Simulation summary

| Crystal | Space group | Case | Functional | Remark | Result |
|---|---|---|---|---|---|
| monoclinic ZrO2 | P21/c | C on O's site next to Ca on Zr's site | r2SCAN meta-GGA | the host may rearrange around C_O–Ca_Zr(+1) | pairing energy (positive means attraction) for C_O^+3 + Ca_Zr^-2 → (C_O-Ca_Zr)^+1 1.81 eV |
| sapphire (alumina) | - | silicon substituting for aluminum paired with chlorine substituting for oxygen | HSE06 hybrid DFT | - | pairing energy (positive means attraction) for Cl_O^+1 + Si_Al^+1 → (Cl_O-Si_Al)^+2 -0.44 eV; pairing energy (positive means attraction) for Cl_O^+1 + Si_Al^-1 → (Cl_O-Si_Al)^0 1.48 eV |
| sinoite (disilicon dinitride oxide) | - | antisite oxygen on the nitrogen sublattice paired with antisite nitrogen on the oxygen sublattice | HSE06 hybrid DFT | - | pairing energy (positive means attraction) for Fermi energy at the valence band edge -0.24 eV; pairing energy (positive means attraction) for Fermi energy at mid-gap 1.05 eV; pairing energy (positive means attraction) for neutral pair from neutral constituents 3.60 eV |
| ordered Hf0.5Zr0.5O2 | Pc | scandium substituting for hafnium paired with aluminum substituting for zirconium, atomically ordered alloy | HSE06 hybrid DFT | the host may rearrange around Al_Zr–Sc_Hf(0); Al_Zr–Sc_Hf can rearrange into a lower defect | pairing energy (positive means attraction) for Al_Zr^0 + Sc_Hf^0 → (Al_Zr-Sc_Hf)^0 1.20 eV |
| rutile tin dioxide | - | indium substituting for tin paired with aluminum substituting for tin | HSE06 hybrid DFT | Al_Sn–In_Sn(+2) can rearrange into a lower defect; the host may rearrange around Al_Sn–In_Sn(+2) | pairing energy (positive means attraction) for Al_Sn^+1 + In_Sn^+1 → (Al_Sn-In_Sn)^+2 0.85 eV |
| rutile GeO2 | P42/mnm | vacancy of Ge next to a vacancy of O | HSE06 hybrid DFT | v_Ge–v_O(+2) can rearrange into a lower defect; the host may rearrange around v_Ge–v_O(+2); a lower state of v_Ge–v_O(+2) may be missing; v_Ge–v_O can rearrange into a lower defect; v_Ge(0) can rearrange into a lower defect; the host may rearrange around v_Ge(0); v_Ge can rearrange into a lower defect | pairing energy (positive means attraction) for Fermi energy at the valence band edge 2.15 eV |
| zinc-blende ZnS | - | sulfur vacancy paired with aluminum substituting for zinc | r2SCAN meta-GGA | - | pairing energy (positive means attraction) for Al_Zn^+1 + V_S^+2 → (Al_Zn-V_S)^+3 -1.51 eV; pairing energy (positive means attraction) for Al_Zn^+1 + V_S^0 → (Al_Zn-V_S)^+1 -0.25 eV; pairing energy (positive means attraction) for Al_Zn^+1 + V_S^-2 → (Al_Zn-V_S)^-1 0.83 eV |
| wurtzite gallium nitride | P6_3mc | gallium vacancy paired with indium substituting for gallium | r2SCAN meta-GGA | In_Ga–v_Ga(+1) can rearrange into a lower defect; In_Ga–v_Ga can rearrange into a lower defect | pairing energy (positive means attraction) for In_Ga^0 + V_Ga^+1 → (In_Ga-V_Ga)^+1 -0.02 eV |
| 4H-silicon carbide | P6_3mc | silicon vacancy paired with arsenic substituting for silicon | HSE06 hybrid DFT | As_Si–v_Si(0) can rearrange into a lower defect; As_Si–v_Si can rearrange into a lower defect; v_Si can rearrange into a lower defect | pairing energy (positive means attraction) for As_Si^+1 + V_Si^-1 → (As_Si-V_Si)^0 0.51 eV |
| monoclinic HfO2 | P21/c | Ta on Hf's site next to interstitial N | HSE06 hybrid DFT | Ta_Hf–N_i can rearrange into a lower defect; N_i can rearrange into a lower defect | pairing energy (positive means attraction) for Ta_Hf^+1 + N_i^+3 → (Ta_Hf-N_i)^+4 -0.14 eV; pairing energy (positive means attraction) for Ta_Hf^+1 + N_i^+2 → (Ta_Hf-N_i)^+3 -0.36 eV; pairing energy (positive means attraction) for Ta_Hf^+1 + N_i^+1 → (Ta_Hf-N_i)^+2 -0.17 eV; pairing energy (positive means attraction) for Ta_Hf^+1 + N_i^-1 → (Ta_Hf-N_i)^0 0.55 eV |
| c-silicon | - | hydrogen in an interstitial position paired with phosphorus on a lattice site | HSE06 hybrid DFT | - | pairing energy (positive means attraction) for P_Si^+1 + H_i^+1 → (P_Si-H_i)^+2 -0.36 eV; pairing energy (positive means attraction) for P_Si^+1 + H_i^-1 → (P_Si-H_i)^0 0.95 eV |
| low quartz (silica) | - | germanium substituting for silicon paired with carbon substituting for silicon | r2SCAN meta-GGA | - | pairing energy (positive means attraction) for C_Si^0 + Ge_Si^0 → (C_Si-Ge_Si)^0 0.20 eV |
| zinc-blende Si0.5Ge0.5 | F-43m | hydrogen in an interstitial position paired with hydrogen in an interstitial position, atomically ordered alloy | r2SCAN meta-GGA | - | pairing energy (positive means attraction) for H_i^-1 + H_i^+1 → (H_i-H_i)^0 1.76 eV |
| beta-silicon nitride | P6_3/m | germanium substituting for silicon paired with boron substituting for silicon | PBE0 | some electrons of B_Si–Ge_Si(-3) may be the host's own | pairing energy (positive means attraction) for B_Si^-1 + Ge_Si^-2 → (B_Si-Ge_Si)^-3 -0.75 eV |
| wurtzite ZnO | P63mc | Al on Zn's site next to Si on Zn's site | r2SCAN meta-GGA | - | pairing energy (positive means attraction) for Al_Zn^+1 + Si_Zn^+2 → (Al_Zn-Si_Zn)^+3 -1.13 eV |
| alpha-germanium | - | oxygen in an interstitial position paired with silicon on a lattice site | HSE06 hybrid DFT | - | pairing energy (positive means attraction) for Fermi energy at the valence band edge 0.94 eV; pairing energy (positive means attraction) for Fermi energy at mid-gap 0.94 eV; pairing energy (positive means attraction) for Fermi energy at the conduction band edge 0.94 eV; pairing energy (positive means attraction) for neutral pair from neutral constituents 0.94 eV |